DFT results

Within PBEsol+SOC, MnCo2Ga3 (P4/mmm, no. 123) (remark: other calculations of this phase find no net moment) is found to have a total moment μ_tot of 2.51 μB per formula unit.
MoVS4 (P-6m2, no. 187) was studied in PBE+D3(BJ), where its magnetic moment equals 0.76 μB/formula unit.
Within PBE+U, Na2FeGeO4 (Pmn2_1, no. 31) (remark: another spin order may be lower) is found to have a magnetic moment per formula unit of 4.0 μB.
BaCoSiO4 (P6_3, no. 173) was studied in r²SCAN+U (remark: the magnetic order is undecided), where its magnetic moment per formula unit equals 0.00 μB.
Within r²SCAN+rVV10, KInSe2 (I-42d, no. 122) is found to have a total spin moment of 0.00 μB/formula unit.
Fe2B2O5 (P-1) was studied in optB88-vdW (remark: in its own antiferromagnetic order), where its magnetic moment equals 0.00 μB/formula unit.
Within PBEsol+SOC, BaVO2H (P4/mmm, no. 123) (remark: other calculations of this phase find no net moment) is found to have a net moment per formula unit of 1.87 μB.
VB2F8 (C2/m) was studied in rev-vdW-DF2, where its total spin moment equals 3.00 μB per formula unit.
Within r²SCAN+rVV10, CsSc12In11Ta4Se36 (C2/m, no. 12) is found to have a total spin moment of 0.00 μB per formula unit.
Within DFT (PBEsol), V2Ru3Sb (P-3m1, no. 164) (remark: the magnetic order is undecided) is found to have a total spin moment of 1.04 μB/formula unit.
Sr2NiSbO6 (I4/m, no. 87) was studied in DFT (r2SCAN) (remark: the magnetic order is undecided), where its net magnetic moment equals 0.00 μB per formula unit.
Within r²SCAN+rVV10, CsTa3Te3 (Cmcm, no. 63) is found to have a total spin moment of 0.00 μB/formula unit.
MnAlF5 (C2/c, no. 15) was studied in r²SCAN+U, where its net moment m per formula unit equals 0.00 μ_B.
LiNbO3-type MgSnO3 was studied in r²SCAN+rVV10, where its net moment equals 0.00 μB/formula unit.
ferroelectric LiNbO3 (R3c) was studied in vdW-DF-cx, where its total magnetic moment equals 0.00 μB per formula unit.
Within DFT (r2SCAN), CuP2 (P21/c) is found to have a magnetic moment per formula unit of 0.00 μB.
V7S8 (P-1, no. 2) was studied in DFT (r2SCAN), where its total magnetic moment equals 2.99 μB/formula unit.
Within DFT (r2SCAN), ScFeSi (Pnma) is found to have a total spin moment of 0.00 μB/formula unit.
A-site-ordered perovskite SmCu3Fe4O12 was studied in r²SCAN+U (remark: 4f moments left out), where its magnetic moment equals 0.00 μB/formula unit.
Within DFT (r2SCAN), CrNiP (P-62m, no. 189) is found to have a total spin moment per formula unit of 3.04 μB.
VTe2 (Pa-3, no. 205) was studied in AM05+SOC, where its net moment m per formula unit equals 3.00 μ_B.
Within hybrid DFT (HSE06), CsGaSi7Te12 (P1, no. 1) is found to have a net moment m per formula unit of 0.00 μ_B.
Within DFT (r2SCAN), Hf4ReOs3 (Im-3m, no. 229) is found to have a total spin moment of 0.00 μB per formula unit.
Within DFT (PBEsol), Mg6Rh3Sn (P4/mmm, no. 123) is found to have a net magnetic moment of 0.00 μB/formula unit.